Computed values

orthorhombic V2W (Fmmm, #69) by PBEsol+DMFT -> γ 10.539 mJ/(mol K²)
orthorhombic Pt3Ni3Cd2 (Pmmm, #47) by PBEsol+DMFT -> γ 77.448 mJ/(mol K²)
tetragonal HfV2Ga4 (I4/mmm, #139) by PBEsol+DMFT -> γ 6.615 mJ/(mol K²)
tetragonal HfTiSi (P4/nmm, #129) by PBEsol+DMFT -> γ 7.401 mJ/(mol K²)
monoclinic Ta2NiAs (P21/m, #11), under biaxial strain of +2% in the (100) plane by PBEsol+DMFT -> γ 5.428 mJ/(mol K²)
cubic Hf2Co6B (Fm-3m, #225), +1.5% biaxial (001) strain at constant perpendicular cell length by PBEsol+DMFT -> γ 34.965 mJ/(mol K²)
orthorhombic YCoSi2 (Cmcm, #63) by PBEsol+DMFT -> γ 5.144 mJ/(mol K²)
ZrNbMn2 (P4/mmm), (110) surface, 8.7 Å film by PBEsol+DMFT -> γ 27.096 mJ/(mol K²)
cubic Na2Rh (Fm-3m, #225), at a pressure of 4 GPa by PBEsol+DMFT -> γ 11.337 mJ/(mol K²)
NiSi2P3 (Cm), Imm2 order by PBEsol+DMFT -> γ 3.936 mJ/(mol K²)
cubic Ti3GeO (Pm-3m, #221) by PBEsol+DMFT -> γ 29.375 mJ/(mol K²)
orthorhombic RuAu4Cu3 (Pmmm, #47) by PBEsol+DMFT -> γ 10.016 mJ/(mol K²)